With an independent-particle absorption spectrum (r²SCAN, shifted to HSE06's gap), we obtain for Rb2Sb4S7 (space group P-1) a calculated optical absorption edge minus bandgap of 0.08 eV, a 589 nm birefringence of 0.499 and an index of refraction at 589 nm of 2.86.
With an independent-particle absorption spectrum (r²SCAN, shifted to HSE06's gap), we obtain for CaFe2O4-type monocalcium gallate (gap: HSE06, wavelength: 589, thickness: 500) a calculated optical absorption edge minus bandgap of 0.17 eV, an index of refraction at 589 nm of 1.93 and a 589 nm birefringence of 0.026. As measured, CaGa2O4 (phase not stated) has a refractive index of 1.751 (at 589 nm, least principal value).